Calculated properties

Task: estimate the PBEsol result for In₃ZrHf₂ [Cmmm, no. 65].
Answer: volume 21.0 Å³ per atom